Within RPBE, the (001) surface of Ni5AlSiTe2 [I4mm] (slab: large) is found to have an adsorption energy of COOH by RPBE of -0.01 eV, an adsorption energy of HCOO by RPBE of -0.65 eV and an adsorption energy of COOH less that of HCOO by RPBE of 0.64 eV.